Task: estimate the r²SCAN result for Mg2Ga2O3 in P-3m1, No. 164.
Answer: unit cell volume 83.86 Å³, number of atoms in the cell 7 and volume per atom 11.98 Å³

Task: estimate the SevenNet-l3i5 (machine-learned potential) result for TiNb2TaO8 in Pm, No. 6.
Answer: unit cell volume 142.8 Å³, number of atoms in the cell 12 and volume per atom 11.90 Å³

Task: estimate the PBEsol result for RbMgHBr2 in Pmmm.
Answer: unit cell volume (5 atoms) 119.7 Å³

Q: What does PBE give for MgTi2B2O2 in R-3m, No. 166?
A: The unit cell volume (hexagonal axes) is 194.5 Å³, the number of atoms in the cell is 21 and the volume per atom is 9.260 Å³.

Task: estimate the MACE-MPA-0 (machine-learned potential) result for Mo5Fe in C2/m, No. 12.
Answer: unit cell volume 181.6 Å³, number of atoms in the cell 12 and volume per atom 15.14 Å³

Task: estimate the PBEsol result for Hf4NbC5 in I4/mmm, No. 139.
Answer: unit cell volume (20 atoms) 238.8 Å³

Task: estimate the PBE result for Pd3Cu3Sn2 in R-3m, No. 166.
Answer: unit cell volume (hexagonal axes) 378.8 Å³ and number of atoms in the cell 24

Task: estimate the LDA result for Mg3Pd2Cu in P4/mmm, No. 123.
Answer: unit cell volume (6 atoms) 88.74 Å³

Q: What does optB86b-vdW give for Sb2Te3 in C2/m, No. 12?
A: The unit cell volume (20 atoms) is 656.6 Å³.

Q: What does OFR2 give for D023 HfAl3?
A: The unit cell volume is 267.7 Å³ and the number of formula units Z is 4.

Q: What does HSE06 give for Ba4FeNbO8 in Cmmm?
A: The unit cell volume is 439.0 Å³ and the number of atoms in the cell is 28.

Q: What does PBEsol+D3(BJ) give for zinc-blende BeTe?
A: The unit cell volume is 170.4 Å³ and the number of formula units Z is 4.

Task: estimate the Stillinger-Weber (force field) result for CdHgSSe in P3m1, No. 156.
Answer: unit cell volume 105.5 Å³, number of atoms in the cell 4 and volume per atom 26.37 Å³

Task: estimate the r2SCAN+U result for MgFeO(BO3) in Pnma.
Answer: unit cell volume 270.2 Å³, number of atoms in the cell 28 and volume per atom 9.650 Å³

Task: estimate the PBEsol result for MgZn3S4 in P-43m.
Answer: unit cell volume 160.2 Å³ and number of formula units Z 1

Q: What does optPBE-vdW give for ZrCuSn in P-6m2, No. 187?
A: The unit cell volume (6 atoms) is 116.0 Å³ and the volume per atom is 19.33 Å³.

Q: What does MACE-MPA-0+D3(BJ) (machine-learned potential) give for ordered Al0.75In0.25As in P-43m, No. 215?
A: The unit cell volume is 192.3 Å³ and the number of atoms in the cell is 8.

Task: estimate the MACE-MPA-0 (machine-learned potential) result for Mg2LaTaO6 in R-3, No. 148.
Answer: unit cell volume (hexagonal axes, Z = 3) 395.4 Å³ and volume per atom 13.18 Å³

Task: estimate the OFR2 result for LiMgBN2 in I-4m2.
Answer: unit cell volume (Z = 2) 125.5 Å³

Q: What does r²SCAN give for half-Heusler GdNiSb?
A: The unit cell volume is 259.1 Å³, the number of formula units Z is 4 and the volume per atom is 21.59 Å³.

Q: What does r²SCAN give for V2RhIr in Amm2?
A: The unit cell volume (8 atoms) is 108.1 Å³.

Q: What does r²SCAN give for NaTl2InF6 in Fm-3m, No. 225?
A: The unit cell volume is 647.2 Å³ and the number of atoms in the cell is 40.

Q: What does r2SCAN-L give for Ti4C2SnP in P-6m2?
A: The unit cell volume is 110.4 Å³ and the number of atoms in the cell is 8.

Task: estimate the r²SCAN result for Fe3Co4Al in Im-3m, No. 229.
Answer: unit cell volume (Z = 2) 182.9 Å³ and volume per atom 11.43 Å³

Q: What does PBE give for DyNiAs in P63/mmc, No. 194?
A: The unit cell volume (Z = 4) is 218.8 Å³ and the volume per atom is 18.23 Å³.

Task: estimate the r2SCANh result for YAgTe2 in P-421m, No. 113.
Answer: unit cell volume (Z = 2) 239.4 Å³

Q: What does r²SCAN give for Ti3TaMn4 in Pmmm, No. 47?
A: The unit cell volume (Z = 1) is 106.4 Å³.

Q: What does PET-OMAD-S (machine-learned potential) give for In3BN4 in P-43m, No. 215?
A: The unit cell volume (Z = 1) is 99.28 Å³.

Q: What does LDA give for BaAgP in P63/mmc, No. 194?
A: The unit cell volume (Z = 2) is 146.6 Å³.

Q: What does PBEsol give for Ga6NP3As2 in Pm, No. 6?
A: The unit cell volume is 230.5 Å³, the number of formula units Z is 1 and the volume per atom is 19.21 Å³.

Q: What does r²SCAN give for Ni8Te in I4/mmm, No. 139?
A: The unit cell volume (18 atoms) is 207.0 Å³ and the volume per atom is 11.50 Å³.

Task: estimate the SevenNet-l3i5 (machine-learned potential) result for TaMo2N in Cmmm, No. 65.
Answer: unit cell volume 110.4 Å³ and number of formula units Z 2